{"formula": "orthorhombic Sc3RhZn2", "sg": "Cmmm", "xc": "r2SCAN, with independent particles", "193 nm k value of the film": 2.22, "film n at 193 nm": 1.14}
{"formula": "orthorhombic Sr2PdO3", "sg": "Immm", "xc": "r2SCAN with the gap of HSE06, with independent particles", "193 nm k value of the film": 1.02, "film n at 193 nm": 2.22, "thickness for OD 3 at 193 nm [nm]": 102}